Simulation summary

When AgTe3 (Im-3m, cubic) is calculated with r2SCAN+rVV10, the ε_2 at 3 eV excluding the intraband (Drude) term is 3.5 and the ε_2 at 5 eV excluding the intraband (Drude) term is 4.2. When triiron tetraselenide (P-1, triclinic) is calculated with r2SCAN, the ρλ along the worst axis is 123 ×10⁻¹⁶ Ω m² and the current spin polarisation P is 25 %. We ran r2SCAN on BaZnIn3 (I-4m2, tetragonal) and found that its density of states at the Fermi level is 0.35 per eV per atom. We ran r2SCAN on SrIrCu3 (Cmcm) and found that its ε_2 at 0.5 eV excluding the intraband (Drude) term is 51, its ε_2 at 0.75 eV excluding the intraband (Drude) term is 36, its ε_2 at 1 eV excluding the intraband (Drude) term is 39, its ε_2 at 1.25 eV excluding the intraband (Drude) term is 28, its ε_2 at 1.5 eV excluding the intraband (Drude) term is 21 and its ε_2 at 2 eV excluding the intraband (Drude) term is 17. When Na2Pb3PuSe6 (C2/m) is calculated with r2SCAN+rVV10 shifted to the HSE06 gap, the refractive index extrapolated to infinite wavelength is 3.13, the ion-clamped dielectric constant is 9.81, the n(589 nm) is 3.00, the birefringence Δn at long wavelengths is 0.277, the birefringence value (Δn) at λ = 589 nm is 0.151 and the lowest photon energy with direct absorption coefficient α_dir ≥ 1 μm⁻¹ is 1.06 eV. When the fluorite-type PtIn2 (110)/rhombohedral TiNb3O6 (10-11) interface is calculated with r2SCAN+rVV10, the closest atomic contact across the interface is 2.19 angstrom and the dipole-induced potential shift at the interface is 0.0935 eV. When Ca3InO (Pm-3m, cubic) is calculated with HSE12s+SOC, the computed band gap E_g is 0.00 eV. When Sc3PTe2 (C2/c, monoclinic) is calculated with r2SCAN, the unscreened free-electron (Drude) plasma energy is 3.19 eV, the smallest eigenvalue of the unscreened plasma frequency tensor is 2.29 eV, the energy of the lowest plasmon mode is 16.92 eV, the solar absorptivity of the opaque material is 61 %, the daylight transmittance of a 10 nm film is 56 % and the width of the energy range where the principal components of Re ε differ in sign is 0.00 eV. When the defect chalcopyrite ZnIn2Te4 (100)/monoclinic As2Te3 (201) interface is calculated with r2SCAN+rVV10, the work of separation is 0.29 J m-2, the closest atomic contact across the interface is 2.89 angstrom and the dipole-induced potential shift at the interface is 0.55 eV. When Ca2InBiSb (P2_1/m, monoclinic) is calculated with r2SCAN+rVV10, the PDOS(E_F) of calcium 3d orbitals per eV per atom of Ca is 0.091, the PDOS(E_F) of indium 5s orbitals per eV per atom of In is 0.070, the PDOS(E_F) of indium 5p orbitals per eV per atom of In is 0.20, the PDOS(E_F) of bismuth 6s orbitals per eV per atom of Bi is 0.027, the PDOS(E_F) of bismuth 6p orbitals per eV per atom of Bi is 0.32 and the PDOS(E_F) of antimony 5s orbitals per eV per atom of Sb is 0.002. We ran r2SCAN+rVV10 on TaNb2S2Se4 (P3m1) (remark: without LO-TO splitting) and found that its highest-frequency Γ mode without LO–TO splitting is 376 cm⁻¹. We ran DD-RSH-CAM on interstitial Co in ZrO2 (P42/nmc) (remark: further charges may be stable) and found that its ZPL for capture of a valence-band hole (initial charge state +1) is 4.80 eV, its lattice relaxation energy for hole capture by the +1 charge state is 1.00 eV, its average phonon energy for hole capture in charge state +1 is 64 meV, its HR factor S, lower limit (h⁺ capture, charge state +1) is 15.5, its classical barrier height E_b for nonradiative h⁺ capture at q = +1 is 3.64 eV and its PL peak position for radiative hole capture by the +1 charge state is 3.81 eV.